Simulation summary

Compound  Space group  Case  Method  Remark  Result
monoclinic Tl5O2Cl  Pm  -  HSE06  -  volume per atom 27 Å^3/atom
Cu2ZnGeTe4  I-42m  -  HSE06  -  magnetic moment 0.0 μ_B/atom
WSe2 containing 10^20.3 Nb atoms/cm³, grown at 1100 °C and anion richness 0.8 (0 = anion-poor, 1 = anion-rich)  -  -  HSE06 defect energies in mass action  an upper limit  log₁₀ of the concentration of compensating charges in cm⁻³ 12
La2Lu4O9  C2/m  -  PBE  -  theoretical density 8.54 g/cm^3; decomposition energy (negative if stable) 84 meV atom⁻¹; cohesive energy of the solid 6.95 eV atom⁻¹
monoclinic Al2CN2I4  C2/m  -  r2SCAN+D4  -  ΔH_f -0.6 eV atom⁻¹
BaPb2(AsO4)2  R-3m  -  r2SCAN, averaged at 300 K  -  ⟨m_h*⟩ 2.70 mₑ
Ga2ZrBr6  P21/c  -  r2SCAN+rVV10  -  theoretical density 4.34 g/cm^3; cohesive energy of the solid 3.46 eV atom⁻¹
trigonal ZrBCl  P-3m1  -  optB86b-vdW  -  ΔH_f -1.5 eV atom⁻¹
monoclinic ReMoWS6  Cm  sheet, 2-layer-thick film  r2SCAN+D3(BJ)  -  cleavage energy E_cl 0.5 J m-2
Nb2TaC3  P-3m1  on the lattice of Hf2TaC3  PBEsol  -  calculated VBM–CBM gap 0.0 eV
HgPb2  I4/mmm  -  linear response in PBEsol  -  electron-phonon coupling parameter λ_el-ph 1.05
tetragonal Rb2TeBr6  -  -  r2SCAN+rVV10  -  ΔH_f -1.2 eV atom⁻¹